First-principles data

Q: What does r2SCAN+rVV10 give for monoclinic CsRb₂CeI₈ (P2/m)?
A: The cesium 5p occupation number per atom is 6.0, the normalized first moment of the occupied Cs 5p projected density of states about EF is -8.11 eV, the rubidium 4p occupation number per atom is 6.0, the normalized first moment of the occupied Rb 4p projected density of states about EF is -10.62 eV and the cerium 5d occupation number per atom is 2.1.

Task: estimate the r²SCAN result for orthorhombic Cr₂Pt₅Al (Pbam).
Answer: chromium 3d occupation number per atom 4.9, normalized first moment of the occupied Cr 3d projected density of states about EF -2.09 eV, platinum 5d occupation number per atom 9.0, normalized first moment of the occupied Pt 5d projected density of states about EF -3.76 eV, aluminum 3p occupation number per atom 2.3 and normalized first moment of the occupied Al 3p projected density of states about EF -4.60 eV

Task: estimate the r2SCAN+rVV10 result for Sn4OS3 (Pmn21).
Answer: sulfur 3p occupation number per atom 4.6 and VBM-referenced center of mass of the occupied S 3p partial DOS -3.34 eV

Q: What does r2SCAN+rVV10 give for triclinic CaI₂·8H₂O (P1̄)?
A: The oxygen 2p occupation number per atom is 5.0, the VBM-referenced center of mass of the occupied O 2p partial DOS is -4.75 eV, the hydrogen 1s occupation number per atom is 0.4, the VBM-referenced center of mass of the occupied H 1s partial DOS is -7.58 eV, the iodine 5p occupation number per atom is 5.6 and the VBM-referenced center of mass of the occupied I 5p partial DOS is -0.56 eV.

Task: estimate the r2SCAN+U result for tetragonal Li₂NpPuF₈ (I4̄).
Answer: neptunium 6d occupation number per atom 0.9, VBM-referenced center of mass of the occupied Np 6d partial DOS -6.54 eV, neptunium 5f occupation number per atom 4.2, VBM-referenced center of mass of the occupied Np 5f partial DOS -0.12 eV, plutonium 6d occupation number per atom 0.9 and VBM-referenced center of mass of the occupied Pu 6d partial DOS -6.55 eV

Q: What does r²SCAN give for M'-lutetium tantalate?
A: The oxygen 2p occupation number per atom is 4.9 and the VBM-referenced center of mass of the occupied O 2p partial DOS is -2.23 eV.

Task: estimate the r²SCAN result for monoclinic La₈IrPd₂ (C2/m).
Answer: palladium 4d occupation number per atom 9.2 and normalized first moment of the occupied Pd 4d projected density of states about EF -3.47 eV

Task: estimate the r²SCAN result for TiRh4Zn2Sn (P4/mmm).
Answer: titanium 3d occupation number per atom 2.7, normalized first moment of the occupied Ti 3d projected density of states about EF -3.01 eV, rhodium 4d occupation number per atom 8.6, normalized first moment of the occupied Rh 4d projected density of states about EF -3.07 eV, zinc 3d occupation number per atom 10 and normalized first moment of the occupied Zn 3d projected density of states about EF -7.58 eV

Task: estimate the r²SCAN result for Na2O2 (P-62m).
Answer: oxygen 2p occupation number per atom 4.7 and VBM-referenced center of mass of the occupied O 2p partial DOS -2.79 eV

Q: What does r²SCAN give for trigonal Ba₃Pd₉SbP₂ (P3̄m1)?
A: The barium 5p occupation number per atom is 6.0, the normalized first moment of the occupied Ba 5p projected density of states about EF is -13.42 eV, the palladium 4d occupation number per atom is 9.5, the normalized first moment of the occupied Pd 4d projected density of states about EF is -2.71 eV, the antimony 5s occupation number per atom is 1.5 and the normalized first moment of the occupied Sb 5s projected density of states about EF is -10.28 eV.

Task: estimate the r²SCAN result for orthorhombic YRhSn (Pnma).
Answer: tin 5p occupation number per atom 2.9 and normalized first moment of the occupied Sn 5p projected density of states about EF -2.93 eV

Task: estimate the r2SCAN+rVV10 result for orthorhombic YSc₂Sb (Cmcm).
Answer: antimony 5p occupation number per atom 3.9 and normalized first moment of the occupied Sb 5p projected density of states about EF -3.20 eV

Task: estimate the r²SCAN result for rhombohedral NiMn₃Cr₈S₁₆ (R3m).
Answer: sulfur 3p occupation number per atom 4.8 and VBM-referenced center of mass of the occupied S 3p partial DOS -3.35 eV

Q: What does r2SCAN+rVV10 give for triclinic C₈H₁₆N₂O₈S₂ (P1̄)?
A: The nitrogen 2p occupation number per atom is 3.9, the VBM-referenced center of mass of the occupied N 2p partial DOS is -7.74 eV, the sulfur 3p occupation number per atom is 4.3 and the VBM-referenced center of mass of the occupied S 3p partial DOS is -2.12 eV.

Task: estimate the r²SCAN result for Mg2Ga5 (I4/mmm).
Answer: gallium 4s occupation number per atom 1.2, normalized first moment of the occupied Ga 4s projected density of states about EF -6.55 eV, gallium 4p occupation number per atom 2.4 and normalized first moment of the occupied Ga 4p projected density of states about EF -3.44 eV

Q: What does r²SCAN give for monoclinic Bi₄V₂O₁₁ (P2₁/c)?
A: The bismuth 6s occupation number per atom is 1.8, the VBM-referenced center of mass of the occupied Bi 6s partial DOS is -7.84 eV, the bismuth 6p occupation number per atom is 1.3, the VBM-referenced center of mass of the occupied Bi 6p partial DOS is -3.35 eV, the vanadium 3d occupation number per atom is 2.9 and the VBM-referenced center of mass of the occupied V 3d partial DOS is -3.52 eV.